Calculated properties

Within HSE, the Ta_Hf–S_O complex in monoclinic HfO2 (remark: some electrons of S_O–Ta_Hf(-2) may be the host's own; a level of S_O–Ta_Hf may be missing) is found to have a net spin moment (charge -2) of 1 μB.

Mg_Ti in anatase TiO2 was studied in HSE (remark: the host may rearrange around Mg_Ti(+2)), where its net spin moment (charge +2) equals 2 μB.